First-principles data

Q: What does DFT-r2SCAN give for monoclinic Na3NbF7 in Cm, #8?
A: The volume is 13.5 Å³/atom.

Task: estimate the GFN1-xTB (tight binding) result for tetragonal ordered Sn0.2Si0.8 in I-4m2, #119.
Answer: volume 23.7 Å³/atom